Simulation summary

When an Al-for-Ga substitution paired with a F-for-N substitution in wurtzite gallium mononitride is calculated with HSE06, the transition level above valence band (+2/0) is 2.56 eV and the transition level below conduction band (+2/0) is 0.64 eV.
When Nb on Mo's site in Y6MoO12 in R-3 is calculated with DD-RSH-CAM, the transition level above valence band (+1/-1) is 1.75 eV and the transition level below conduction band (+1/-1) is 3.39 eV.
We ran DD-RSH-CAM on a Ti-for-Al substitution in defect-spinel dialuminum trisulfide (Wyckoff site 16h, x = 0, y = 0.02, z = 0.67) and found that its transition level above valence band (+1/0) is 0.93 eV, its transition level below conduction band (+1/0) is 2.14 eV and its transition level above valence band (0/-1) is 2.57 eV.
We ran HSE06 on Si on As's site next to a vacancy of As in cubic BAs in F-43m (remark: Si_As–v_As(+1) can rearrange into a lower defect; Si_As–v_As(0) can rearrange into a lower defect; at or just beyond a band edge in HSE06) and found that its transition level above valence band (+1/0) is -0.10 eV and its transition level below conduction band (+1/0) is 1.92 eV.